Computed values

tetragonal Sn(100) deposited on trigonal PtSe2(0001) was studied in r2SCAN+rVV10, where its ideal work of separation equals 0.554 J/m², its minimum distance across the interface d_min equals 3.08 angstrom and its work function of Sn minus that of PtSe2 equals -0.836 eV.
Within r2SCAN+rVV10, cubic AgCl(100) deposited on tetragonal SrWO4(001) is found to have an ideal work of separation of 0.678 J/m², a minimum distance across the interface d_min of 2.42 angstrom and an interface dipole of -0.0651 eV.
cubic LaZn(110) deposited on tetragonal BaTiO3(100) was studied in r2SCAN+rVV10 (remark: this method failed a lab check: work of separation), where its ideal work of separation equals 2.84 J/m².
Within r2SCAN+rVV10, In(101) on C-ended W2C(110) (ζ-Fe2N structure) is found to have an ideal work of separation of 1.86 J/m², a Wad (capped at 2γ_metal) of 1.03 J/m², a wetting angle θ of 0 deg and an interlayer distance at the interface of 2.19 angstrom.
Within r2SCAN+rVV10, P42/mnm IrO2(110) on Fm-3m BaTe(100) (remark: this method failed a lab check: work of separation) is found to have an ideal work of separation of 1.44 J/m².
Within r2SCAN+rVV10, cubic LiCl(100) deposited on cubic Mg3NF3(100) is found to have an ideal work of separation of 0.524 J/m², a minimum distance across the interface d_min of 2.09 angstrom and an interface dipole of 1.14 eV.
Within r2SCAN+rVV10, orthorhombic AlO2H(100) deposited on orthorhombic GeSe(100) is found to have an ideal work of separation of 0.31 J/m², a minimum distance across the interface d_min of 2.81 angstrom and an interface dipole of -0.12 eV.
rhombohedral BaNiF6(11-20) deposited on hexagonal InN(0001)A was studied in r2SCAN+rVV10, where its ideal work of separation equals 1.59 J/m² and its minimum distance across the interface d_min equals 1.48 angstrom.
cubic TbHg(110) deposited on cubic FeRh(110) was studied in r2SCAN+rVV10, where its ideal work of separation equals 3.15 J/m², its minimum distance across the interface d_min equals 2.57 angstrom and its work function of TbHg minus that of FeRh equals -1.14 eV.
tetragonal SnO2(100) deposited on rhombohedral SbI3(10-11), fit 2 was studied in r2SCAN+rVV10, where its ideal work of separation equals 0.273 J/m², its minimum distance across the interface d_min equals 2.25 angstrom and its interface dipole equals 0.569 eV.
Within r2SCAN+rVV10, Pnma Mg2SiO4(100) on C2/m Ga2O3(100) is found to have an ideal work of separation of 1.19 J/m², a minimum distance across the interface d_min of 1.95 angstrom and an interface dipole of -1.62 eV.
tetragonal Ba2ZrS4(001) deposited on rhombohedral CrI3(0001) was studied in r2SCAN+rVV10, where its ideal work of separation equals 0.300 J/m², its minimum distance across the interface d_min equals 3.65 angstrom and its interface dipole equals -0.444 eV.
Within r2SCAN+rVV10, I4/mcm Zr2Ni(211) on R-3m Bi2Se3(0001) (remark: this method failed a lab check: work of separation) is found to have an ideal work of separation of 3.06 J/m².
Within r2SCAN+rVV10, cubic V3Si(110) deposited on rhombohedral RbTmS2(10-11) (remark: this method failed a lab check: work of separation) is found to have an ideal work of separation of 1.34 J/m².
cubic ZrB12(110) deposited on trigonal Te(10-10) was studied in r2SCAN+rVV10 (remark: this method failed a lab check: work of separation), where its ideal work of separation equals 1.86 J/m².
Within r2SCAN+rVV10, Pm-3m SrZrO3(110) on F-43m TaRuSb(110) is found to have an ideal work of separation of 2.51 J/m², a minimum distance across the interface d_min of 1.90 angstrom and an interface dipole of -1.33 eV.